First-principles data

monoclinic ordered Mg₀.₅Zn₁.₅Ag₃ [P2₁/m] was studied in r2SCAN, where its energy of formation equals -0.06 eV/atom. polar OsLiO₃ (at 300 K) was studied in r2SCAN, where its lattice thermal conductivity within one 100 nm grain (a) equals 9.2 W/(m K), its lattice thermal conductivity within one 100 nm grain (b) equals 9.2 W/(m K) and its lattice thermal conductivity within one 100 nm grain (c) equals 12 W/(m K). N-type carriers in orthorhombic ZnCu₂GeSe₂S₂ [Fmm2] was studied in r2SCAN + SOC (remark: The undoped crystal's own electrons and holes change the coefficient by 10 μV/K or more up to 10¹⁸ per cm³ at 600 K and up to 10¹⁹ at 900 K, and the second set's often at heavier doping and lower temperature too. Those values hang on the gap, and on giving electrons and holes the same relaxation time. r2SCAN usually makes a gap too narrow. HSE06 gives these bands a gap of 1.13 eV), where its Seebeck coefficient at 900 K (doping 1e+18 per cm³) equals -167 μV/K, its Seebeck coefficient at 900 K (doping 1e+19 per cm³) equals -257 μV/K, its Seebeck coefficient at 900 K (doping 1e+20 per cm³) equals -170 μV/K and its Seebeck coefficient at 900 K (doping 1e+21 per cm³) equals -75 μV/K. Within r2SCAN + SOC, Bi2ZnTiO6 [Cm] is found to have a undoped conductivity over relaxation time (900 K) of 0.0010 ×10¹⁸ per Ω m s. Within r2SCAN, monoclinic KTaAs₂O₈ [C2/m] is found to have an energy above hull of 2 meV/atom, a cohesive energy of 5.10 eV/atom, a density of 4.34 g/cm³ and a formation energy with spin-orbit coupling of -1.991 eV/atom. TaRhNi2 [P4/mmm] was studied in r2SCAN, where its density of states within about 0.2 eV of the Fermi level equals 0.241 states/eV per atom, its mean Fermi velocity equals 3.170 10⁵ m/s, its shear modulus (Hill average) equals 125.4 GPa, its Young's modulus (Hill average) equals 323.2 GPa, its elastic constant C11 equals 388.6 GPa and its elastic constant C12 equals 210.8 GPa. Within r2SCAN, cubic Cu₂Ti₄N [Fd3̄m] is found to have a volume of 13.2 Å³/atom. The neutral sulfur vacancy in orthorhombic Cu₂GeS₃ [Imm2] (site 2b at 0 0.5 0.26, S-rich) was studied in r2SCAN, where its defect formation energy equals 1.63 eV. Within r2SCAN+rVV10, La2ZnSe [Cmcm] is found to have a volume of 28.2 Å³/atom. orthorhombic ordered Mg₀.₅Hg₀.₅Te [Pmn2₁] (at 300 K) was studied in r2SCAN+rVV10, where its frequency below which heat is carried (50%) equals 17 cm-1 and its frequency below which heat is carried (90%) equals 70 cm-1. BaSc2S4 [Pnma] (at 300 K) was studied in r2SCAN, where its lattice thermal conductivity (a) equals 2.7 W/(m K), its lattice thermal conductivity (b) equals 5.3 W/(m K) and its lattice thermal conductivity (c) equals 2.3 W/(m K). Within r2SCAN + SOC, electrons in SrRh2(P2O7)2 [P-1] is found to have a highest power factor over relaxation time (300 K) of 15 ×10¹⁰ W/(m K² s), a highest power factor over relaxation time (600 K) of 29 ×10¹⁰ W/(m K² s) and a highest power factor over relaxation time (900 K) of 32 ×10¹⁰ W/(m K² s). Within r2SCAN with HSE06 band edges, interstitial hydrogen in monoclinic TiGa₄O₈ [C2/m] (remark: further charges may be stable) is found to have a unpaired electrons (charge +1) of 0.00 and a unpaired electrons (charge 0) of 1. Within HSE06 with spin-orbit coupling where it matters, averaged at 300 K, over all directions, monoclinic V₂Hg₃O₆ [P2₁/c] is found to have a mean hole mass in HSE06 of 0.86 mₑ. Within r2SCAN+rVV10, tetragonal Zn₂AgBSe₄ [I4̄2m] is found to have a density of 5.68 g/cm³ and a cohesive energy of 3.43 eV/atom. Within PBEsol, with HSE06's band energies, hexagonal MoS₂ [P6₃/mmc] (carriers: holes) is found to have an acoustic phonons' share of the holes' resistance, to the nearest 5% of 70 % and a holes' density-of-states mass on HSE06's bands of 0.63 mₑ. monoclinic ZnLaB₅O₁₀ [P2₁/c] was studied in r2SCAN, where its highest polar longitudinal frequency equals 1466 cm-1. Within PET-MAD-S 1.6 (machine-learned potential), the (110) orthorhombic Fr₂Se₃ surface [Cmc2₁] (6.5 Å film) is found to have a surface energy of 0.21 J/m2. Within r2SCAN+rVV10, cubic Pa₃Sb₄ [I4̄3d] is found to have a density of 10.21 g/cm³, an energy above competing phases of -36 meV/atom and a cohesive energy of 5.19 eV/atom. Y2SnTe4 [Cm] (at 1.5 GPa) was studied in TASK (remark: doubtful), where its mean electron mass equals 0.42 m_e. Within r2SCAN, monoclinic BiYO₄ [P2/c] (at 600 K) is found to have a cubic forces at classical thermal displacements percent of harmonic of 22, a four phonon percent of heat carrying phonons scattering of 12 and a tunnelling percent of conductivity of 25. Within PBEsol, monoclinic Rb₂CN₂ [C2/m] is found to have a volume of 20.1 Å³/atom. Within r2SCAN+rVV10, cubic Ta₄GaTe₄Se₄ [F4̄3m] is found to have a mean Bader charge (Ga) of 0.67 e, a mean Bader charge (Ta) of 1.38 e, a mean Bader charge (Te) of -0.67 e and a mean Bader charge (Se) of -0.87 e. Within r2SCAN+rVV10 with HSE06 band edges, bromine substituting for sulfur in hexagonal GaS [P6̄m2] (site 2i at 2/3 1/3 0.15) is found to have a unpaired electrons (charge +1) of 0.00, a unpaired electrons (charge 0) of 1 and a unpaired electrons (charge -1) of 0.00.